| Crystal | Space group | System | Theory | Result |
|---|---|---|---|---|
| spinel Co3O4 | - | T/K = 600 | r2SCAN+U | cubic anharmonicity of the forces at classical thermal amplitudes as a percentage of the harmonic term 19; four-phonon share of heat-carrying phonon scattering in per cent 7; Wigner coherence term as a percentage of total κL 3 |
| LaAuO3 | Pbcm | T/K = 600 | r2SCAN meta-GGA | cubic anharmonicity of the forces at classical thermal amplitudes as a percentage of the harmonic term 21; four-phonon share of heat-carrying phonon scattering in per cent 8; Wigner coherence term as a percentage of total κL 9 |
| InAl3N4 | Cm | at 300 K | r2SCAN meta-GGA | cubic anharmonicity of the forces at classical thermal amplitudes as a percentage of the harmonic term 13; four-phonon share of heat-carrying phonon scattering in per cent 3; Wigner coherence term as a percentage of total κL 0.00 |
| NiSn(BO3)2 | R-3 | T/K = 600 | r2SCAN+U | cubic anharmonicity of the forces at classical thermal amplitudes as a percentage of the harmonic term 17; four-phonon share of heat-carrying phonon scattering in per cent 8; Wigner coherence term as a percentage of total κL 5 |
| Ca4RuO6 | R-3c | T/K = 300 | r2SCAN meta-GGA | cubic anharmonicity of the forces at classical thermal amplitudes as a percentage of the harmonic term 15; four-phonon share of heat-carrying phonon scattering in per cent 7; Wigner coherence term as a percentage of total κL 12 |
| ScV(PO4)2 | C2/m | T/K = 300 | r2SCAN+U | cubic anharmonicity of the forces at classical thermal amplitudes as a percentage of the harmonic term 13; four-phonon share of heat-carrying phonon scattering in per cent 4; Wigner coherence term as a percentage of total κL 3 |
| NdMnO3 | Pnma | T/K = 600 | r2SCAN+U | cubic anharmonicity of the forces at classical thermal amplitudes as a percentage of the harmonic term 21; four-phonon share of heat-carrying phonon scattering in per cent 8; Wigner coherence term as a percentage of total κL 18 |
| TiGe2O6 | C2/c | T/K = 600 | r2SCAN meta-GGA | cubic anharmonicity of the forces at classical thermal amplitudes as a percentage of the harmonic term 21; four-phonon share of heat-carrying phonon scattering in per cent 40; Wigner coherence term as a percentage of total κL 39 |
| melilite-type Ba2ZnGe2OS6 | - | T/K = 600 | r2SCAN meta-GGA | cubic anharmonicity of the forces at classical thermal amplitudes as a percentage of the harmonic term 26; four-phonon share of heat-carrying phonon scattering in per cent 16; Wigner coherence term as a percentage of total κL 18 |
| Sr2FeAsO6 | Fm-3m | T/K = 600 | r2SCAN+U | cubic anharmonicity of the forces at classical thermal amplitudes as a percentage of the harmonic term 21; four-phonon share of heat-carrying phonon scattering in per cent 27; Wigner coherence term as a percentage of total κL 22 |
| Mg5VO6 | C2/m | T/K = 300 | r2SCAN+U | cubic anharmonicity of the forces at classical thermal amplitudes as a percentage of the harmonic term 13; four-phonon share of heat-carrying phonon scattering in per cent 6 |
| CaMnP2O7 | P-1 | T/K = 600 | r2SCAN+U | cubic anharmonicity of the forces at classical thermal amplitudes as a percentage of the harmonic term 19; four-phonon share of heat-carrying phonon scattering in per cent 22; Wigner coherence term as a percentage of total κL 46 |
| Nb2O3 | R-3 | T/K = 600 | r2SCAN meta-GGA | cubic anharmonicity of the forces at classical thermal amplitudes as a percentage of the harmonic term 19; four-phonon share of heat-carrying phonon scattering in per cent 4; Wigner coherence term as a percentage of total κL 6 |
| TlSmW2O8 | C2/c | T/K = 300 | r2SCAN meta-GGA | cubic anharmonicity of the forces at classical thermal amplitudes as a percentage of the harmonic term 14; four-phonon share of heat-carrying phonon scattering in per cent 10; Wigner coherence term as a percentage of total κL 16 |
| FeS2O6 | P-1 | T/K = 300 | r2SCAN+U | cubic anharmonicity of the forces at classical thermal amplitudes as a percentage of the harmonic term 14 |
| Ba2OTe | P4/nmm | at 600 K | r2SCAN+rVV10 | cubic anharmonicity of the forces at classical thermal amplitudes as a percentage of the harmonic term 27; four-phonon share of heat-carrying phonon scattering in per cent 24; Wigner coherence term as a percentage of total κL 12 |
| NaLi2PO4 | Pnma | T/K = 300 | r2SCAN meta-GGA | cubic anharmonicity of the forces at classical thermal amplitudes as a percentage of the harmonic term 15; four-phonon share of heat-carrying phonon scattering in per cent 17; Wigner coherence term as a percentage of total κL 13 |
| Ba4In2Te2S5 | P4/mbm | T/K = 300 | r2SCAN+rVV10 | cubic anharmonicity of the forces at classical thermal amplitudes as a percentage of the harmonic term 20; four-phonon share of heat-carrying phonon scattering in per cent 7; Wigner coherence term as a percentage of total κL 9 |
| Cu2GaAlO4 | P-3m1 | T/K = 600 | r2SCAN meta-GGA | cubic anharmonicity of the forces at classical thermal amplitudes as a percentage of the harmonic term 23; four-phonon share of heat-carrying phonon scattering in per cent 14; Wigner coherence term as a percentage of total κL 3 |
| HgCdTeSe | R3m | T/K = 300 | r2SCAN+rVV10 | cubic anharmonicity of the forces at classical thermal amplitudes as a percentage of the harmonic term 26; four-phonon share of heat-carrying phonon scattering in per cent 44; Wigner coherence term as a percentage of total κL 8 |